{"formula": "La4Hf3ZrGe4", "sg": "C2/m", "xc": "MACE-MPA-0 (machine-learned potential)", "unit cell volume [Å³]": 610.2, "number of formula units Z": 2, "volume per atom [Å³]": 25.43}